DFT results

We ran r²SCAN on intermetallic Hf6Pt7Al16 (space group Fm-3m) and found that its spectral reflectance R(λ) at 450 nm is 51 %, its spectral reflectance R(λ) at 550 nm is 44 %, its spectral reflectance R(λ) at 633 nm is 46 % and its spectral reflectance R(λ) at 650 nm is 47 %.
We ran r²SCAN+rVV10 on Ba2SiTe2Se2(001) (space group P21/m) (Ba termination above Te) and found that its direction-averaged surface stress (tensile positive) is 0.3 N/m.
We ran HSE06 on the lanthanum magnesium tungsten oxide La2MgWO6 (space group P-1) and found that its largest sphere-integrated W moment magnitude is 0.85 Bohr magnetons.
When intermetallic LaNiSn (space group Pnma) is calculated with r²SCAN, the vibrational Helmholtz energy A_vib at 50 K is 21 meV atom⁻¹, the vibrational Helmholtz energy A_vib at 100 K is 15 meV atom⁻¹, the vibrational Helmholtz energy A_vib at 200 K is -12 meV atom⁻¹, the vibrational Helmholtz energy A_vib at 298 K is -49 meV atom⁻¹, the vibrational Helmholtz energy A_vib at 600 K is -210 meV atom⁻¹ and the vibrational Helmholtz energy A_vib at 1000 K is -482 meV atom⁻¹.